Simulation summary

At the DFT-HSE06 level, Cl on O's site in amorphous WO3 (mean over sites) (remark: this method failed its lab check; a learned potential made the glass; only 1 of 6 sites gave a value) shows a U_eff = E(q+1) + E(q−1) − 2E(q) at q = 0 of 0.72 eV. At the DFT-r2SCAN level, Au2In3Al (space group P-4m2) shows an Im ε_inter at ħω = 3 eV of 11 and an Im ε_inter at ħω = 5 eV of 3.7. At the r2SCAN+rVV10 level, NbNi2Te3 (space group P21/m) shows a reflectivity for light of wavelength 450 nm of 45 %, a reflectivity for light of wavelength 550 nm of 44 %, a reflectivity for light of wavelength 633 nm of 43 % and a reflectivity for light of wavelength 650 nm of 44 %. According to r2SCAN with HSE06 band edges, Si on V's site in columbite-type MgV2O6 (space group Pbcn) (remark: further charges may be stable) has a luminescence band width at 300 K for capture of an electron by the defect with charge 0 of 0.63 eV.